## monoclinic FeNi₃Pd₂ [#12]
r2SCAN results
cell volume (24 atoms): 299.0 Å³

## orthorhombic Sr₄SeTe₃ [#65]
HSE06 results
cell volume: 573.1 Å³
number of formula units Z: 2
volume per atom: 35.82 Å³

## LaPb2TaO6 [Pmm2]
r2SCAN results
cell volume (Z = 1): 174.3 Å³
volume per atom: 17.43 Å³

## rhombohedral magnesium sulfide [#160]
r2SCAN results
cell volume (hexagonal axes): 408.4 Å³
number of formula units Z: 9

## hexagonal ordered MoS₀.₅Se₁.₅ [#187]
GFN1-xTB (tight binding) results
remark: doubtful: it relaxed to a cell whose proportions differ from the given one's by over 8%
cell volume: 235.5 Å³
number of atoms in the cell: 12
volume per atom: 19.62 Å³

## Pt9Ge2As6 [Fm-3m]
r2SCAN+rVV10 results
cell volume (68 atoms): 1326 Å³

## orthorhombic Fe₃Co₃Pb₂C₂ [#47]
SevenNet-0 (machine-learned potential) results
cell volume: 120.5 Å³
number of formula units Z: 1
volume per atom: 12.05 Å³

## wurtzite aluminum arsenide [#186]
PBEsol results
cell volume (Z = 2): 91.83 Å³
volume per atom: 22.96 Å³

## Na2MnO2 [Immm]
r2SCANh results
cell volume (Z = 2): 128.5 Å³

## cubic YLF [#220]
r2SCAN results
cell volume: 924.5 Å³
number of formula units Z: 12

## monoclinic Tl₂PbV₃F₁₂ [#12]
r2SCAN+U results
cell volume (Z = 2): 568.1 Å³
volume per atom: 15.78 Å³

## cubic cesium manganese fluoride [#221]
PBEsol results
remark: not the ground state; doubtful
cell volume: 80.28 Å³
number of atoms in the cell: 5
volume per atom: 16.06 Å³

## BiSb5SeTe8 [Cm]
PET-MAD-S 1.6+D3(BJ) (machine-learned potential) results
cell volume (Z = 2): 980.2 Å³
volume per atom: 32.67 Å³

## orthorhombic TiMoSi₄ [#38]
PET-MAD-S 1.6 (machine-learned potential) results
cell volume (12 atoms): 165.7 Å³

## monoclinic ordered BeZnS₁.₅Se₀.₅ [#6]
AM05 results
cell volume: 139.4 Å³
number of atoms in the cell: 8

## cubic LiPdP [#216]
SCAN results
cell volume (12 atoms): 176.8 Å³
volume per atom: 14.73 Å³